When TaW5Mo6 in Immm is calculated with r²SCAN (remark: metallic, and in good metals electrons carry most of the heat), the ratio of bulk modulus to shear modulus is 2.07, the longitudinal sound velocity vL is 5.69 km s⁻¹, the transverse sound velocity is 3.09 km s⁻¹, the Debye velocity is 3.45 km s⁻¹, the ΘD is 408 K and the amorphous limit of the lattice thermal conductivity is 1.0 W/(m K).
We ran r2SCAN+rVV10 on Sr4SbAs2 in I-42d (remark: metallic, and in good metals electrons carry most of the heat) and found that its ratio of bulk modulus to shear modulus is 2.08, its longitudinal sound velocity vL is 3.70 km s⁻¹, its transverse sound velocity is 2.00 km s⁻¹, its Debye velocity is 2.24 km s⁻¹, its ΘD is 211 K and its amorphous limit of the lattice thermal conductivity is 0.43 W/(m K).
When Zr2Rh2Ga3 in C2/m is calculated with r²SCAN (remark: metallic, and in good metals electrons carry most of the heat), the ratio of bulk modulus to shear modulus is 2.28, the longitudinal sound velocity vL is 5.36 km s⁻¹, the transverse sound velocity is 2.82 km s⁻¹, the Debye velocity is 3.15 km s⁻¹, the ΘD is 367 K and the amorphous limit of the lattice thermal conductivity is 0.93 W/(m K).
When CrVTe4 in C2/m is calculated with r2SCAN+rVV10 (remark: metallic, and in good metals electrons carry most of the heat), the ratio of bulk modulus to shear modulus is 2.13, the longitudinal sound velocity vL is 3.11 km s⁻¹, the transverse sound velocity is 1.67 km s⁻¹, the Debye velocity is 1.87 km s⁻¹, the ΘD is 188 K and the amorphous limit of the lattice thermal conductivity is 0.41 W/(m K).
We ran r²SCAN on MoFePt6 in P4/mmm (remark: metallic, and in good metals electrons carry most of the heat) and found that its ratio of bulk modulus to shear modulus is 2.58, its longitudinal sound velocity vL is 4.63 km s⁻¹, its transverse sound velocity is 2.34 km s⁻¹, its Debye velocity is 2.62 km s⁻¹, its ΘD is 317 K and its amorphous limit of the lattice thermal conductivity is 0.85 W/(m K).
When ZnIn2SeS3 in P1 is calculated with r2SCAN+rVV10, the ratio of bulk modulus to shear modulus is 1.97, the longitudinal sound velocity vL is 3.88 km s⁻¹, the transverse sound velocity is 2.14 km s⁻¹, the Debye velocity is 2.38 km s⁻¹, the ΘD is 244 K and the amorphous limit of the lattice thermal conductivity is 0.54 W/(m K).
When Sc4Rh2PtGa in R-3m is calculated with r²SCAN (remark: metallic, and in good metals electrons carry most of the heat), the ratio of bulk modulus to shear modulus is 2.69, the longitudinal sound velocity vL is 5.02 km s⁻¹, the transverse sound velocity is 2.51 km s⁻¹, the Debye velocity is 2.81 km s⁻¹, the ΘD is 323 K and the amorphous limit of the lattice thermal conductivity is 0.83 W/(m K).
When MnRh5B2 in Immm is calculated with r²SCAN (remark: metallic, and in good metals electrons carry most of the heat), the ratio of bulk modulus to shear modulus is 2.55, the longitudinal sound velocity vL is 5.80 km s⁻¹, the transverse sound velocity is 2.94 km s⁻¹, the Debye velocity is 3.30 km s⁻¹, the ΘD is 426 K and the amorphous limit of the lattice thermal conductivity is 1.2 W/(m K).
When Sc3Au4Ge2 in P-62m is calculated with r²SCAN (remark: metallic, and in good metals electrons carry most of the heat), the ratio of bulk modulus to shear modulus is 3.50, the longitudinal sound velocity vL is 3.99 km s⁻¹, the transverse sound velocity is 1.81 km s⁻¹, the Debye velocity is 2.05 km s⁻¹, the ΘD is 230 K and the amorphous limit of the lattice thermal conductivity is 0.60 W/(m K).
We ran r²SCAN on niobium diarsenide in C2/m and found that its ratio of bulk modulus to shear modulus is 1.38, its longitudinal sound velocity vL is 5.99 km s⁻¹, its transverse sound velocity is 3.64 km s⁻¹, its Debye velocity is 4.02 km s⁻¹, its ΘD is 455 K and its amorphous limit of the lattice thermal conductivity is 1.1 W/(m K).
We ran r²SCAN on ordered SrIn0.8Ga0.2 in P4/mmm (remark: metallic, and in good metals electrons carry most of the heat) and found that its ratio of bulk modulus to shear modulus is 1.56, its longitudinal sound velocity vL is 3.43 km s⁻¹, its transverse sound velocity is 2.02 km s⁻¹, its Debye velocity is 2.23 km s⁻¹, its ΘD is 208 K and its amorphous limit of the lattice thermal conductivity is 0.41 W/(m K).
We ran r²SCAN on Cu2ZnSnSe2S2 in Fmm2 and found that its ratio of bulk modulus to shear modulus is 2.42, its longitudinal sound velocity vL is 4.59 km s⁻¹, its transverse sound velocity is 2.37 km s⁻¹, its Debye velocity is 2.65 km s⁻¹, its ΘD is 284 K and its amorphous limit of the lattice thermal conductivity is 0.67 W/(m K).